Simulation summary

r2SCAN+D4 run on AuITe (space group P2_1/c) finished: conventional cell volume (Z = 4) = 402.4 Å³
r2SCAN+U run on chromium titanium niobium oxide CrTi5Nb18O36 (space group P3) finished: unit cell volume = 784.8 Å³, number of atoms in the cell = 60
r2SCAN+U+rVV10 run on C2H14F4N2O2V (space group P-1) finished: cell volume = 387.0 Å³, number of atoms in the cell = 50
r2SCAN run on BaCu2GeS4 (space group P3_121) finished: conventional cell volume = 519.1 Å³, number of atoms in the cell = 24
PBE run on Cs-Au-Bi compound Cs5Au2Bi (space group Cm) finished: volume of the unit cell = 1055 Å³, number of formula units Z = 2
r2SCAN run on ScIn3O6 (space group P6/mmm) finished: volume of the conventional unit cell (20 atoms) = 255.8 Å³, volume per atom = 12.79 Å³
r2SCAN run on Al4GaSb3Se3 (space group Pmm2) finished: volume of the unit cell = 311.1 Å³, number of atoms in the cell = 11
HSE06 run on GaAsO4 (space group C2/m) finished: conventional cell volume (Z = 8) = 546.2 Å³, volume per atom = 11.38 Å³
PBE run on Nb-Ir-Al compound NbIrAl2 (space group I-4m2) finished: volume of the unit cell = 124.0 Å³, number of atoms in the cell = 8, volume per atom = 15.50 Å³
r2SCAN run on tetragonal CrB (space group I41/amd) finished: volume of the unit cell = 131.8 Å³, number of atoms in the cell = 16
PBE run on Br2Cs2I4Sn (space group Imm2) finished: unit cell volume = 828.5 Å³, number of formula units Z = 2
HSE06 run on Zr2NiP (space group Amm2) finished: unit cell volume (Z = 2) = 132.2 Å³
LDA run on zinc blende BiGa finished: unit cell volume (Z = 4) = 244.4 Å³
PBEsol run on Co-Mn compound CoMn (space group R-3m) finished: unit cell volume (hexagonal axes) = 60.39 Å³, number of atoms in the cell = 6
r2SCAN0 run on layered LiO2V finished: unit-cell volume (hexagonal axes) = 106.2 Å³, number of formula units Z = 3
PBEsol run on indium gallium aluminum phosphide InGaAl4P6 (space group P3m1) finished: conventional cell volume (12 atoms) = 254.1 Å³
HSE06 run on cesium calcium bismuth bromide CsCaBiBr6 (space group P-31m) finished: volume of the conventional unit cell (Z = 2) = 770.6 Å³
r2SCAN run on MoS4Te2Ti2 (space group R-3m) finished: cell volume V (hexagonal axes) = 1210 Å³, number of formula units Z = 6
PBEsol run on zinc blende CdSe finished: cell volume V (8 atoms) = 225.9 Å³
PET-MAD-S 1.6 (machine-learned potential) run on Li-Pb compound Li3Pb (space group Fm-3m) finished: unit cell volume (16 atoms) = 295.0 Å³, volume per atom = 18.44 Å³
PET-MAD-S 1.6 (machine-learned potential) run on cesium cadmium yttrium fluoride CsCdYF6 (space group P312) finished: unit-cell volume (Z = 1) = 195.3 Å³, volume per atom = 21.70 Å³
PET-OMAD-S (machine-learned potential) run on ordered InP0.5As0.5 (space group P3m1) finished: unit cell volume = 321.5 Å³, number of atoms in the cell = 12, volume per atom = 26.80 Å³
PBE run on AsSe4Ta (space group Cmmm) finished: unit cell volume = 305.2 Å³, number of formula units Z = 2, volume per atom = 25.43 Å³
r2SCAN run on sodium yttrium sulfide NaY5S8 (space group I-4) finished: unit cell volume (Z = 2) = 582.7 Å³
r2SCAN run on GeInSi (space group I4/mmm) finished: volume of the conventional unit cell = 264.5 Å³, number of atoms in the cell = 12
r2SCAN run on sodium indium selenide NaInSe2 (space group P-3m1) finished: unit-cell volume = 96.83 Å³, number of formula units Z = 1, volume per atom = 24.21 Å³
r2SCAN run on calcite-type CCoO3 finished: conventional cell volume (hexagonal axes, Z = 6) = 277.5 Å³
PBE run on lithium tungsten oxide Li8WO6 (space group R-3) finished: unit cell volume (hexagonal axes, 45 atoms) = 393.4 Å³
SevenNet-l3i5 (machine-learned potential) run on Mn-Co-Pd-Pt compound MnCoPd3Pt3 (space group P-4m2) finished: unit-cell volume = 120.1 Å³, number of atoms in the cell = 8
WC run on MnCo2Ga3 (space group P4/mmm) finished: unit cell volume (6 atoms) = 72.53 Å³
r2SCAN run on Sc-Mg-Zr compound Sc5MgZr4 (space group P4/mmm) finished: unit cell volume = 238.0 Å³, number of formula units Z = 1, volume per atom = 23.80 Å³
TM run on ordered In1.5Al0.5O3 (space group R-3) finished: unit cell volume (hexagonal axes, 60 atoms) = 717.6 Å³